Task: estimate the rev-vdW-DF2 result for PbICl (#129).
Answer: magnetic moment per formula unit 0.00 μB

Q: What does r2SCAN give for Mn3Co2Ge5 (#11)?
A: The total magnetic moment per formula unit is 11.79 μB.

Q: What does PBEsol give for TaCrN2 (#44)?
A: The total magnetic moment per formula unit is 0.19 μB.

Q: What does r2SCAN+rVV10 give for RbLi4Br5 (#4)?
A: The magnetic moment is 0.00 μB/formula unit.

Task: estimate the r2SCANh result for K2ZnTiO4 (#82).
Answer: net moment per formula unit 0.00 μB

Q: What does r2SCAN give for HfSiAs (#62)?
A: The magnetic moment per formula unit is 0.00 μB.

Task: estimate the r2SCAN+U result for NaUBrCl4 (C2/m).
Answer: magnetic moment per formula unit 2.00 μB

Task: estimate the r2SCAN result for Zn2(NH2)F3 (#5).
Answer: total spin moment 0.00 μB per formula unit

Task: estimate the r2SCAN result for La2HgTiO6 (#14).
Answer: net magnetic moment 0.00 μB/formula unit

Task: estimate the PBE result for Eu3InO (Pm-3m) (remark: other calculations of this phase find no net moment).
Answer: net magnetic moment 21.12 μB/formula unit

Q: What does r2SCAN give for KPrS2 (#166) (remark: 4f moments left out)?
A: The net magnetic moment is 0.00 μB/formula unit.

Task: estimate the PBE result for LiNiVO4 (#74).
Answer: net moment per formula unit 0.00 μB